DFT results

We ran DFT (r2SCAN) on PrRh2Ge2 (praseodymium rhodium germanide) (space group I4/mmm) (partner: Mg(0001), face: (1 0 3)) and found that its work of adhesion Wad on Mg(0001) (r2SCAN) is 1.66 J/m^2, its r2SCAN wetting ratio with Mg(0001) is 1.363 and its interface energy γ_int with the (0001) face of magnesium from r²SCAN is 0.24 J/m^2.